formula, symmetry, case, method, wavenumber of the lowest-lying optical phonon at the Brillouin zone centre (negative if imaginary) [1/cm]
SiF4, "I-43m, No. 217", -, LDA, 155.0
Ti2VC2Si, "P-6m2, No. 187", -, PET-MAD-S 1.6 (machine-learned potential), 97.61
ordered Mg0.5Hg0.5S0.25Se0.75, "P3m1, No. 156", biaxially strained by -1% in the (10-10) plane, PET-OMAD-S (machine-learned potential), 17.37
PdAu2Zn2, "R-3m, No. 166", pressure: 3 GPa, PBEsol, 100.8